First-principles data

zirconium orthogermanate (ZrGeO4) in I41/a by a learned potential, quasi-harmonic to first order, at constant pressure, without any electrons' part, on a structure that the potential relaxed and DFT didn't => constant-pressure heat capacity at 300 K from a machine-learning potential 105.6 J/(mol K)
Ca3Se4Y in Cmmm by r²SCAN+rVV10 => energy above the convex hull 13 meV/atom, cohesive energy Ec 4.97 eV per atom, D(EF) 0.24 per eV per atom, bare Sommerfeld coefficient 4.56 mJ/(mol K²), ρ_calc 4.36 g cm⁻³
Pb-substituted AgIn (5 of 10 In sites) by r2SCAN (remark: it fails the test of stability) => relative formation volume ΔVf/V_elements -0.0938 %, energy of formation ΔEf 0.0588 eV/atom, energy relative to competing phases 0.101 eV/atom
Sr3LaRhO6 in R-3c by r2SCAN => vibrational entropy at 50 K 19 J/(mol K), vibrational entropy at 100 K 73 J/(mol K), vibrational entropy at 200 K 182 J/(mol K), vibrational entropy at 298 K 268 J/(mol K), vibrational entropy at 600 K 443 J/(mol K), vibrational entropy at 1000 K 580 J/(mol K)
B3LaMgO7 in Cmme by r2SCAN => vibrational entropy at 50 K 6 J/(mol K), vibrational entropy at 100 K 25 J/(mol K), vibrational entropy at 200 K 79 J/(mol K), vibrational entropy at 298 K 136 J/(mol K), vibrational entropy at 600 K 286 J/(mol K), vibrational entropy at 1000 K 421 J/(mol K)
B2MnZr2 in P4/mbm by r2SCAN => energy above the convex hull 134 meV/atom, cohesive energy Ec 5.95 eV per atom, D(EF) 0.70 per eV per atom, bare Sommerfeld coefficient 8.25 mJ/(mol K²), ρ_calc 6.41 g cm⁻³
Sr2Fe2Ge2C in C2/m by r2SCAN => energy above the convex hull 149 meV/atom, cohesive energy Ec 4.31 eV per atom, D(EF) 0.50 per eV per atom, bare Sommerfeld coefficient 8.19 mJ/(mol K²), ρ_calc 5.34 g cm⁻³
Ti2VNi2Al5 in P4/mbm by r2SCAN => energy above the convex hull 91 meV/atom, cohesive energy Ec 4.59 eV per atom, D(EF) 0.60 per eV per atom, bare Sommerfeld coefficient 14.2 mJ/(mol K²), ρ_calc 4.59 g cm⁻³